r²SCAN gives tetragonal Ag₄GaMg₃ in No. 139 a unscreened plasma energy of free electrons of 6.97 eV, a least unscreened plasma energy over polarisations of 5.98 eV, a lowest plasmon of 8.85 eV, a plasmonic quality −ε1/ε2 at 633 nm of 0.38, a sunlight absorbed by an opaque piece of 25 % and a daylight through a 10 nm film of 17 %. r²SCAN predicts that Pd2PtZn in P4/mmm has a unscreened plasma energy of free electrons of 6.26 eV, a least unscreened plasma energy over polarisations of 5.14 eV, a plasmonic quality −ε1/ε2 at 633 nm of 0.53, a sunlight absorbed by an opaque piece of 32 %, a daylight through a 10 nm film of 27 % and a width of hyperbolic range of 0.00 eV. r²SCAN predicts that cubic FeMoNbV in No. 216 has a unscreened plasma energy of free electrons of 4.91 eV, a lowest plasmon of 10.40 eV, a plasmonic quality −ε1/ε2 at 633 nm of 0.01, a sunlight absorbed by an opaque piece of 36 %, a daylight through a 10 nm film of 15 % and a mean interband ε2 from 800 to 2500 nm of 54. r²SCAN gives Ir2In2B in Immm a unscreened plasma energy of free electrons of 5.70 eV, a least unscreened plasma energy over polarisations of 4.23 eV, a lowest plasmon of 16.27 eV, a plasmonic quality −ε1/ε2 at 633 nm of 0.16, a sunlight absorbed by an opaque piece of 43 % and a daylight through a 10 nm film of 48 %. r²SCAN predicts that BaMo3As3 in P63/m has a unscreened plasma energy of free electrons of 1.76 eV, a least unscreened plasma energy over polarisations of 1.26 eV, a lowest plasmon of 15.18 eV, a sunlight absorbed by an opaque piece of 58 %, a daylight through a 10 nm film of 22 % and a width of hyperbolic range of 0.00 eV. r²SCAN predicts that rhombohedral CrTa₂V₃ in No. 166 has a unscreened plasma energy of free electrons of 3.28 eV, a least unscreened plasma energy over polarisations of 3.17 eV, a lowest plasmon of 21.17 eV, a sunlight absorbed by an opaque piece of 39 %, a daylight through a 10 nm film of 11 % and a width of hyperbolic range of 0.00 eV. r²SCAN predicts that monoclinic Ga₉LaPd₃ in No. 12 has a unscreened plasma energy of free electrons of 4.35 eV, a least unscreened plasma energy over polarisations of 4.19 eV, a lowest plasmon of 14.03 eV, a plasmonic quality −ε1/ε2 at 633 nm of 0.40, a sunlight absorbed by an opaque piece of 31 % and a daylight through a 10 nm film of 16 %. r²SCAN gives tetragonal Al₄CaCu₉ in No. 140 a unscreened plasma energy of free electrons of 4.54 eV, a least unscreened plasma energy over polarisations of 4.20 eV, a lowest plasmon of 13.37 eV, a plasmonic quality −ε1/ε2 at 633 nm of 0.99, a sunlight absorbed by an opaque piece of 26 % and a daylight through a 10 nm film of 34 %. r²SCAN predicts that orthorhombic AlB₃Ir₄ in No. 47 has a unscreened plasma energy of free electrons of 4.98 eV, a least unscreened plasma energy over polarisations of 4.13 eV, a sunlight absorbed by an opaque piece of 49 %, a daylight through a 10 nm film of 30 %, a width of hyperbolic range of 0.00 eV and a mean interband ε2 from 800 to 2500 nm of 20. r²SCAN predicts that cubic InIrSb in No. 216 has a unscreened plasma energy of free electrons of 5.57 eV, a lowest plasmon of 14.01 eV, a plasmonic quality −ε1/ε2 at 633 nm of 0.11, a sunlight absorbed by an opaque piece of 42 %, a daylight through a 10 nm film of 35 % and a mean interband ε2 from 800 to 2500 nm of 25. r²SCAN gives tetragonal MoRh₃V₂ in No. 123 a unscreened plasma energy of free electrons of 6.68 eV, a least unscreened plasma energy over polarisations of 5.66 eV, a lowest plasmon of 10.40 eV, a sunlight absorbed by an opaque piece of 32 %, a daylight through a 10 nm film of 9 % and a width of hyperbolic range of 0.00 eV. r²SCAN predicts that tetragonal AuPd₃Sb₄Sr₂ in No. 115 has a unscreened plasma energy of free electrons of 4.20 eV, a least unscreened plasma energy over polarisations of 3.56 eV, a lowest plasmon of 13.34 eV, a plasmonic quality −ε1/ε2 at 633 nm of 0.53, a sunlight absorbed by an opaque piece of 42 % and a daylight through a 10 nm film of 49 %. r²SCAN gives tetragonal AlIr₂SiSr₂ in No. 99 a unscreened plasma energy of free electrons of 3.27 eV, a least unscreened plasma energy over polarisations of 3.22 eV, a sunlight absorbed by an opaque piece of 50 %, a daylight through a 10 nm film of 38 % and a width of hyperbolic range of 0.00 eV. r²SCAN predicts that ScMgIn in P-62m has a unscreened plasma energy of free electrons of 1.76 eV, a least unscreened plasma energy over polarisations of 1.50 eV, a lowest plasmon of 12.41 eV, a plasmonic quality −ε1/ε2 at 633 nm of 0.29, a sunlight absorbed by an opaque piece of 41 % and a daylight through a 10 nm film of 24 %. r²SCAN predicts that hexagonal Ge₂Pt₆Si in No. 189 has a unscreened plasma energy of free electrons of 4.00 eV, a least unscreened plasma energy over polarisations of 3.71 eV, a lowest plasmon of 15.67 eV, a sunlight absorbed by an opaque piece of 45 %, a daylight through a 10 nm film of 14 % and a width of hyperbolic range of 0.11 eV. r²SCAN predicts that Y4NiRu2 in R-3m has a unscreened plasma energy of free electrons of 3.36 eV, a least unscreened plasma energy over polarisations of 2.97 eV, a lowest plasmon of 11.03 eV, a plasmonic quality −ε1/ε2 at 633 nm of 0.20, a sunlight absorbed by an opaque piece of 42 % and a daylight through a 10 nm film of 30 %.